- KZnH₃ in Pm3̄m, cubic: r²SCAN magnetic moment 0.00 μB/formula unit
- β-silver(I) telluride in P2₁/c, monoclinic: PBEsol total magnetic moment per formula unit 0.00 μB
- α-PdSn₂: r²SCAN net moment 0.00 μB/formula unit
- Mg₇Co₂O₉ in C2/m, monoclinic: HSE06 net moment per formula unit 0.00 μB
- Tl₂HgSnSe₄ in I4̄2m, tetragonal: HSEsol magnetic moment 0.00 μB per formula unit
- 2H-tantalum(IV) sulfide in P6₃/mmc, hexagonal: optB86b-vdW magnetic moment per formula unit 0.00 μB
- NiPt5Fe2 in I4/mmm: WC (remark: another spin order may be lower) total magnetic moment per formula unit 8.92 μB
- Sb₂B₃N₃Te₂S in P321, trigonal: r2SCAN+rVV10 net magnetic moment 0.00 μB per formula unit